Calculated properties

| formula | functional | result |
|---|---|---|
| P213 RhSi(110)/F-43m YPtSb(110) | r²SCAN+rVV10 | shortest interfacial contact distance 2.44 Å; interface dipole 1.58 eV |
| Fm-3m TiN(100)/F-43m GaN(100) | r²SCAN+rVV10 | shortest interfacial contact distance 1.81 Å; interface dipole -4.63 eV |
| P4/mmm TiAl(110)/Ia-3d Y3Al5O12(100) | r²SCAN+rVV10 | shortest interfacial contact distance 1.85 Å; interface dipole 1.46 eV |
| C2/m TaTe2(20-1) on I-42m Cu2WS4(001) | r²SCAN+rVV10 | shortest interfacial contact distance 3.48 Å; interface dipole -0.05 eV |
| P213 RuSi(100)/R3m Ga3PO7(11-20) | r²SCAN+rVV10 | shortest interfacial contact distance 1.68 Å |
| P43212 SiO2(101) on F-43m YNiBi(110) | r²SCAN+rVV10 | shortest interfacial contact distance 2.12 Å |
| Fm-3m NiSi2(110)/R-3c LaAlO3(10-14) | r²SCAN+rVV10 | shortest interfacial contact distance 1.68 Å; interface dipole 0.85 eV |
| P41212 SiO2(100)/Fm-3m SrO(100), fit 2 | r²SCAN+rVV10 | shortest interfacial contact distance 1.61 Å |
| Fm-3m Ag(100)/Fm-3m NaCl(100) | r²SCAN+rVV10 | shortest interfacial contact distance 2.88 Å; interface dipole 0.990 eV |
| P-62m TaN(11-20)/Fm-3m TbAs(100) | r²SCAN+rVV10 | shortest interfacial contact distance 2.53 Å |
| P6/mmm YB2(10-11) on Pnma LaLuO3(100) | r²SCAN+rVV10 | shortest interfacial contact distance 1.48 Å; interface dipole 1.13 eV |
| P63/mmc Re(0001)/P3121 AlAsO4(0001) | r²SCAN+rVV10 | shortest interfacial contact distance 2.01 Å; interface dipole 0.184 eV |
| P3121 IrGe4(0001)/R-3c Al2O3(01-12) | r²SCAN+rVV10 | shortest interfacial contact distance 1.90 Å |
| P-43m Cu3NbSe4(100)/Pm-3m SrTiO3(100) | r²SCAN+rVV10 | shortest interfacial contact distance 1.85 Å |
| P63/mmc Zn(0001)/R-3c LaAlO3(0001) | r²SCAN+rVV10 | shortest interfacial contact distance 2.07 Å; interface dipole 1.64 eV |
| P-6m2 NbN(10-10) on Fm-3m MgO(100) | r²SCAN+rVV10 | shortest interfacial contact distance 2.07 Å; interface dipole 1.76 eV |
| Pnma NaMgF3(001)/P3221 SiO2(10-10) | r²SCAN+rVV10 | shortest interfacial contact distance 1.63 Å |
| Cmcm NiB(010) on Pmn21 Cu2ZnSiS4(010) | r²SCAN+rVV10 | shortest interfacial contact distance 2.03 Å; interface dipole 0.111 eV |
| F-43m GaSb(100)/I-42d ZnSnSb2(100), fit 3 | r²SCAN+rVV10 | shortest interfacial contact distance 2.64 Å |
| Fm-3m Au(111) on P-6m2 GaSe(0001) | r²SCAN+rVV10 | shortest interfacial contact distance 3.17 Å; interface dipole 0.941 eV |
| P-62m TaN(11-20) on P42/nmc HgI2(001) | r²SCAN+rVV10 | shortest interfacial contact distance 3.44 Å |
| Fm-3m Co(111)/Fm-3m K2Se(111) | r²SCAN+rVV10 | shortest interfacial contact distance 2.54 Å; interface dipole 4.39 eV |
| Pm-3m HfIr3(110)/F-43m ZnS(110) | r²SCAN+rVV10 | shortest interfacial contact distance 2.23 Å; interface dipole 0.0377 eV |
| Fm-3m LaH2(110) on Pnma CaSc2O4(001) | r²SCAN+rVV10 | shortest interfacial contact distance 2.14 Å; interface dipole -0.42 eV |
| P42/nmc HfO2(001) on Pnma Sr3GeO(010) | r²SCAN+rVV10 | shortest interfacial contact distance 1.97 Å; interface dipole 1.21 eV |
| P-3m1 Co2AlSi2(01-11)/Amm2 BaTiO3(010) | r²SCAN+rVV10 | shortest interfacial contact distance 1.79 Å; interface dipole 1.13 eV |
| Pnma NiGe(001)/C2/m Sc2Si2O7(010) | r²SCAN+rVV10 | shortest interfacial contact distance 1.93 Å; interface dipole 1.51 eV |
| Pm-3n W(111)/R-3m Sb2Te3(0001) | r²SCAN+rVV10 | shortest interfacial contact distance 2.77 Å; interface dipole -0.26 eV |
| Fm-3m Au(100)/Imma Zn2SnO4(001) [spinel (100)], fit 2 | r²SCAN+rVV10 | shortest interfacial contact distance 2.31 Å; interface dipole 0.541 eV |
| Fm-3m TiN(100)/P-3m1 SrMg2As2(10-11) | r²SCAN+rVV10 | shortest interfacial contact distance 2.22 Å; interface dipole -0.0742 eV |
| I-43d Bi4Si3O12(100)/Pm-3m CsHgF3(100) | r²SCAN+rVV10 | shortest interfacial contact distance 2.00 Å |
| P63/mmc Ti3Al(0001) on Fm-3m NaCl(110) | r²SCAN+rVV10 | shortest interfacial contact distance 2.54 Å; interface dipole 2.50 eV |